Q: What does r²SCAN give for orthorhombic Sc2GaP (Cmcm) (+0.5% isotropic strain within the (001) plane) (remark: without LO-TO splitting)?
A: The highest phonon wavenumber at q = 0 (without LO–TO splitting) is 361 1/cm.

Task: estimate the PET-OMat-S (machine-learned potential) result for tetragonal CsZn4BiAs2 (P4/mmm) (under uniaxial strain of +1% in the [001] direction) (remark: without LO-TO splitting).
Answer: highest phonon wavenumber at q = 0 (without LO–TO splitting) 205 1/cm

Q: What does GGA-PBEsol give for tetragonal Co3Pt4Cu (P4/mmm) (remark: without LO-TO splitting)?
A: The highest phonon wavenumber at q = 0 (without LO–TO splitting) is 267 1/cm.

Task: estimate the MACE-MPA-0 (machine-learned potential) result for cubic Nb2VMo (Fm-3m) (remark: without LO-TO splitting).
Answer: highest phonon wavenumber at q = 0 (without LO–TO splitting) 223 1/cm

Q: What does r²SCAN+U give for rhombohedral BaMnF6 (R-3m) (remark: has imaginary modes; without LO-TO splitting)?
A: The highest phonon wavenumber at q = 0 (without LO–TO splitting) is 612 1/cm.

Q: What does r²SCAN give for cubic NiSeS (P213) (remark: without LO-TO splitting)?
A: The highest phonon wavenumber at q = 0 (without LO–TO splitting) is 383 1/cm.

Task: estimate the HSE result for monoclinic K2CaSnS4 (P2/m) (remark: without LO-TO splitting).
Answer: highest phonon wavenumber at q = 0 (without LO–TO splitting) 290 1/cm

Task: estimate the SevenNet-0 (machine-learned potential) result for Pb2AlBiO6 (I4/m) (remark: without LO-TO splitting).
Answer: highest phonon wavenumber at q = 0 (without LO–TO splitting) 668 1/cm

Task: estimate the PET-OMat-S (machine-learned potential) result for orthorhombic TaNb (Cmme) (remark: without LO-TO splitting).
Answer: highest phonon wavenumber at q = 0 (without LO–TO splitting) 156 1/cm

Task: estimate the rVV10 result for HfZrS3Se (Pm) (+2% uniaxial strain along [001]) (remark: without LO-TO splitting).
Answer: highest phonon wavenumber at q = 0 (without LO–TO splitting) 302 1/cm

Task: estimate the MACE-MPA-0 (machine-learned potential) result for Ti6Ga2C (P-62m) (remark: without LO-TO splitting).
Answer: highest phonon wavenumber at q = 0 (without LO–TO splitting) 240 1/cm

Task: estimate the GGA-PBEsol result for Hg3SeTe2 (I-4m2) (at 2 GPa) (remark: without LO-TO splitting).
Answer: highest phonon wavenumber at q = 0 (without LO–TO splitting) 159 1/cm

Q: What does HSE06+D3(BJ) give for orthorhombic ZrCl3Br (Pmn21) (with the lattice vectors of SnCl3Br) (remark: without LO-TO splitting)?
A: The highest phonon wavenumber at q = 0 (without LO–TO splitting) is 423 1/cm.

Task: estimate the r²SCAN result for tetragonal LaGa2Al2 (I4/mmm) (remark: without LO-TO splitting).
Answer: highest phonon wavenumber at q = 0 (without LO–TO splitting) 283 1/cm

Task: estimate the DFT-LDA result for orthorhombic ScTaO4 (scandium tantalate) (Cmmm) (remark: without LO-TO splitting).
Answer: highest phonon wavenumber at q = 0 (without LO–TO splitting) 832 1/cm

Task: estimate the r²SCAN result for orthorhombic InNb2F11 (Ibam) (remark: has imaginary modes; without LO-TO splitting).
Answer: highest phonon wavenumber at q = 0 (without LO–TO splitting) 677 1/cm